DFT results

We ran DFT (r2SCAN) on tetragonal LaPd$_4$Ga$_8$ intermetallic (space group I4/mmm) and found that its unscreened Drude plasma frequency ħω_p is 4.59 eV, its lowest of the three principal unscreened plasma energies is 3.81 eV, its ħω of the lowest plasmon is 14.19 eV, its −ε′/ε″ (633 nm) is 0.17, its solar absorptivity of the opaque material is 37 % and its luminous transmittance of a 10 nm thick film is 19 %.
We ran DFT (r2SCAN) on a (0001) slab of hexagonal tungsten nickel phosphide (WNiP$_2$) (space group P6$_3$/mmc) (outermost layer half a plane of Ni, subsurface P) and found that its WF is 4.5 eV.
We ran hybrid DFT (HSE06) on the P 2p3/2 XPS peak of triclinic BaFe$_2$P$_2$O$_8$ (space group P1) and found that its E$_B$ referred to the valence-band maximum (VBM) is 132.01 eV.
We ran DFT (r2SCAN) on La2Pd3PtGa4 (space group P-4m2) and found that its cell volume per atom is 20 Å^3/atom.
We ran r2SCAN+rVV10 on CH4LiO3P (space group P21/c) and found that its principal component of the electric field gradient at the phosphorus site is 3.94 ×10²¹ V/m² and its P quadrupolar asymmetry parameter η$_Q$ is 0.60.
When rhombohedral Zr$_3$Rh$_4$ intermetallic (space group R$\bar{3}$) is calculated with DFT (r2SCAN), the volume-normalised absorption cross-section of a small spherical particle in water over 400–700 nm is 11 μm²/μm³ and the volume-normalised absorption cross-section of a small spherical particle in water over 700–1350 nm is 4.2 μm²/μm³.
We ran r2SCAN+rVV10 on a (100)-oriented monoclinic C$_4$H$_5$CdN$_2$O$_4$P surface (space group P2$_1$/c) (outermost layer H (out of CHN), subsurface CN (out of CHN) and C$_2$H$_2$, from the bulk band edges) and found that its VBM depth below vacuum is 6.0 eV.
When Y5Ga3 (space group P4/ncc) is calculated with DFT (r2SCAN), the number of interstitial electrons per formula unit is 0.07.
We ran DFT-PBEsol on antiperovskite Mn3RhN (space group Pm-3m) and found that its spin-resolved plasma frequency ω$_p$ (each spin) is 2.2 eV, its DOS at E$_F$ per spin channel is 0.29 per eV per atom, its EPC constant λ (each spin) is 0.36 and its spin-resolved λ$_{tr}$ (either spin channel) is 0.39.
We ran DFT (r2SCAN) on tetragonal scandium titanium nitride (ScTiN$_2$) (space group P4/nmm) and found that its cell volume per atom is 10 Å^3/atom.
We ran r2SCAN+U+rVV10 on AgMnBr4 (space group C2/m) and found that its on-site magnetic moment m_Ag is -0.25 μB and its on-site magnetic moment m_Mn is 4.46 μB.
When In2HfI2Br4 (space group C2/m) is calculated with r2SCAN+rVV10 shifted to the HSE06 gap, the n$_b$(589 nm) is 2.43, the n (λ = 589 nm, E nearly ⊥ bc) is 2.43 and the refractive index at 589 nm at 3° to the c axis is 2.46.
When monoclinic strontium cobalt niobium oxide (Sr$_3$Co$_2$NbO$_9$) (space group C2) is calculated with r2SCAN+U shifted to the HSE06 gap, the refractive index n at 29° from [100] (λ = 589 nm) is 1.90, the n$_b$(589 nm) is 2.93 and the refractive index at 589 nm at 29° to the c axis is 3.20.
We ran HSE06 with spin–orbit coupling on electrons in NiAs-type MgSe (space group P63/mmc) and found that its peak relaxation-time-normalized power factor at 300 K is 15 ×10¹⁰ W/(m K² s), its peak relaxation-time-normalized power factor at 600 K is 50 ×10¹⁰ W/(m K² s) and its peak relaxation-time-normalized power factor at 900 K is 93 ×10¹⁰ W/(m K² s).
We ran r2SCAN+rVV10 shifted to the HSE06 gap on monoclinic C$_8$H$_4$Br$_3$N (space group P2$_1$/c) and found that its refractive index extrapolated to infinite wavelength is 1.91, its ε$_{inf}$ is 3.65, its RI at 589 nm is 1.98, its zero-frequency electronic birefringence Δn(0) is 0.411, its Δn(589 nm) is 0.475 and its ν$_d$ is 18.
When monoclinic LiPuH$_2$F$_6$ (space group P2$_1$/c) is calculated with hybrid DFT (HSE06), the calculated minimum vertical gap between the valence and conduction bands is 3.85 eV.
When a substitutional nickel impurity at the platinum site ($\mathrm{Ni_{Pt}}$) (site 1 of 3) in monoclinic Pt$_3$Si (1/24 substitution) is calculated with GAM, the DOS within ~0.4 eV of E$_F$ is 0.369 states/eV per atom.
We ran diffusion Monte Carlo on cohesion (with LDA's fixed nodes, against r2SCAN+rVV10) on tetragonal Ca$_2$Ba$_2$As$_2$O (space group I4/mmm) and found that its DMC correction to the cohesive energy is -0.46 eV atom⁻¹.
When monoclinic silver vanadium oxide (Ag$_2$V$_2$O$_7$) (space group C2/m) is calculated with DFT (r2SCAN), the density-of-states mass of conduction electrons is 5.6 m_0, the effective density of states for electrons at T = 300 K is 3.4e+20 cm^-3, the spacing of the two lowest conduction bands in the spin channel of the CBM is 2.24 eV, the effective hole mass is 2.4 m_0, the m$_{dh}$* is 5.6 m_0 and the effective DOS N$_v$ (T = 300 K) is 3.3e+20 cm^-3.
We ran r2SCAN+rVV10 on monoclinic C$_{12}$H$_8$BrFO (space group Cc) and found that its compression modulus is 12 GPa.
When tetragonal calcium palladium indium phosphide (Ca$_2$Pd$_7$InP$_3$) (space group I$\bar{4}$m2) is calculated with DFT (r2SCAN), the width of the energy range where the principal components of Re ε differ in sign is 0.04 eV and the absorptive part ε$_2$ of the interband dielectric function averaged from 800 to 2500 nm is 34.
When orthorhombic calcium lanthanum silicide (CaLaSi$_2$) (space group Amm2) is calculated with DFT-PBEsol, the compression modulus is 66 GPa.
We ran r2SCAN+rVV10 on glassy Hf-doped Al$_2$O$_3$ (5 cation % Hf) (remark: a learned potential made the glass) and found that its c$_v$ (harmonic, 100 K) is 0.196 J/g·K, its c$_v$ (harmonic, 150 K) is 0.349 J/g·K, its c$_v$ (harmonic, 200 K) is 0.487 J/g·K, its c$_v$ (harmonic, 250 K) is 0.601 J/g·K, its c$_v$ (harmonic, 300 K) is 0.692 J/g·K and its c$_v$ (harmonic, 400 K) is 0.816 J/g·K.
When tetragonal Na$_5$PO$_4$Te (space group P4/nmm) is calculated with AM05, the cell volume per atom is 19 Å^3/atom.
We ran rVV10 on tetragonal Hf$_2$AgCu intermetallic (space group P4mm) (remark: doubtful: it includes the strain energy of another functional's geometry) and found that its ΔH$_f$ is -0.1 eV atom⁻¹.
We ran DFT (r2SCAN) on orthorhombic LaCuIn$_4$ intermetallic (space group Cmcm) and found that its magnetic moment is 0.0 μB/atom.
When orthorhombic NbFeIrNi intermetallic (space group Pmmm) (under biaxial strain of -4.5% in the (001) plane) is calculated with PBEsol+SOC, the DOS within ~0.2 eV of E$_F$ is 0.815 states/eV per atom, the largest atomic spin magnetic moment is 1.152 μB and the largest orbital moment magnitude on any atom is 0.057 μB.
When defect chalcopyrite zinc gallium telluride (temperature: 600 K) is calculated with r2SCAN+rVV10, the lattice contribution to the thermal conductivity along a within one grain of size 100 nm is 1.7 W/m-K, the intragranular κ$_{lat}$ along the b axis (grain size 100 nm) is 1.7 W/m-K and the intragranular κ$_{lat}$ along the c axis (grain size 100 nm) is 1.9 W/m-K.
We ran r2SCAN+rVV10 with HSE06 band edges on a substitutional phosphorus impurity at the sulfur site ($\mathrm{P_{S}}$) in monoclinic Rb$_2$GeS$_3$ (space group C2/m) (Wyckoff position 4g (0, 0.26, 0)) and found that its ZPL energy for hole capture by the -1 charge state is 1.75 eV, its E$_{rel}$ (h⁺ capture at q = -1) is 0.61 eV, its ⟨ħω⟩ (h⁺ capture, initial q = -1) is 28 meV, its lower-bound estimate of the Huang–Rhys parameter S for hole trapping in charge state -1 is 21.9, its classical activation barrier to radiationless hole capture at a centre of charge -1 is 0.52 eV and its peak photon energy emitted if hole capture by the -1 charge state is radiative is 1.13 eV.
We ran N12 on tetragonal gold aluminum selenide (AuAlSe$_2$) (space group I$\bar{4}$2d) and found that its ΔH$_f$ is -0.4 eV atom⁻¹.
When monoclinic Cu$_2$Si$_2$AsP$_3$ (space group C2) is calculated with hybrid DFT (HSE06), the calculated E$_g$ is 0.0 eV.
When Ru on In's site in amorphous In2O3 is calculated with hybrid DFT (HSE06) (remark: this method missed its lab check; a learned potential made the glass; often inside a band), the spread (1σ) across sites of the vertical defect level above E$_v$ for charge +2 to +3 is 0.22 eV and the spread (1σ) across sites of the vertical defect level above E$_v$ for charge +2 to +1 is 0.11 eV.